Simulation summary

* VWS₂Se₂ (P6̄m2): HSEsol net magnetisation per formula unit 1.05 μB
* Co₂Rh₃Ru (P3m1): DFT (PBEsol) (remark: another spin order may be lower) net magnetisation per formula unit 2.98 μB
* Bi₂MgEu (I4/mmm): HISS (remark: another spin order may be lower) net magnetisation per formula unit 7.0 μB
* Hf₃N (P6₃/mmc): r2SCAN meta-GGA net magnetisation per formula unit 0.00 μB
* ZrInS₃ (P3̄1m): r²SCAN+rVV10 net magnetisation per formula unit 0.00 μB
* Pb₃SnZn₂Rh₈Fe₂ (I4/mmm): DFT (PBEsol) (remark: another spin order may be lower) net magnetisation per formula unit 7.88 μB
* AuTiTe4 (P21/m): r²SCAN+D4 net magnetisation per formula unit 0.00 μB
* NaFeO2 (Pna21): AM05 (remark: in its own antiferromagnetic order) net magnetisation per formula unit 0.00 μB
* Sc₄Y₂SiS₅ (C2/m): r2SCAN meta-GGA net magnetisation per formula unit 0.00 μB
* CuLa₃O₅ (P2₁/c): r2SCAN meta-GGA net magnetisation per formula unit 0.00 μB
* C12H8Br2CuN4 (P-1): N12 net magnetisation per formula unit 1.00 μB
* Ga2GeS (I-42d): r2SCAN meta-GGA net magnetisation per formula unit 0.00 μB
* CuLaAs₂ (P4/nmm): r2SCAN meta-GGA net magnetisation per formula unit 0.00 μB
* Ti4Nb2N7 (P-3m1): r2SCAN meta-GGA net magnetisation per formula unit 0.00 μB
* Re₃TaS₄Se₄ (P3m1): HSE06+D3(BJ) (remark: another spin order may be lower) net magnetisation per formula unit 1.30 μB
* VTe₂ (P3̄m1): r²SCAN+rVV10 (remark: other calculations of this phase find no net moment) net magnetisation per formula unit 1.28 μB
* UMnNa₂Se₄ (P2/m): r2SCAN meta-GGA net magnetisation per formula unit 7.00 μB
* AmCl₅ (P1̄): r²SCAN+rVV10 net magnetisation per formula unit 6.0 μB
* CoIrLu₂ (P4/mmm): DFT-LDA (remark: doubtful: the smearing may have much effect on the result) net magnetisation per formula unit 0.00 μB
* TcHfSb (I4/mmm): r2SCAN meta-GGA net magnetisation per formula unit 0.00 μB
* V₇O₁₅ (P1): HSE06 hybrid DFT net magnetisation per formula unit 3.00 μB
* GeNb₆O₁₆ (C2/c): r2SCAN meta-GGA net magnetisation per formula unit 0.00 μB
* ScCaBa₂Si₂ (P4̄m2): DFT (PBE) net magnetisation per formula unit 0.00 μB
* CrCaO₂ (P4/mmm): HSE06 hybrid DFT net magnetisation per formula unit 0.00 μB
* MnLaSbO₆ (P312): DFT (PBEsol) (remark: other calculations of this phase find no net moment) net magnetisation per formula unit 3.00 μB
* TaCoPb₂O₆ (C2/m): r²SCAN+U net magnetisation per formula unit 0.00 μB
* Co4Be3As (Im-3m): DFT (PBEsol) net magnetisation per formula unit 0.00 μB
* ZnC₂N₂ (P4₂nm): HSE06 hybrid DFT net magnetisation per formula unit 0.00 μB
* Ti₄GaO₃ (Cm): r2SCAN meta-GGA (remark: the magnetic order is undecided) net magnetisation per formula unit 1.03 μB
* Ag₅Co₂La₄ (P2/m): r2SCAN meta-GGA net magnetisation per formula unit 1.11 μB
* Cu₂KRbTe₂ (Cm): r2SCAN meta-GGA net magnetisation per formula unit 0.00 μB
* TiNbO4 (Pmma): HSE06 hybrid DFT (remark: another spin order may be lower) net magnetisation per formula unit 1.00 μB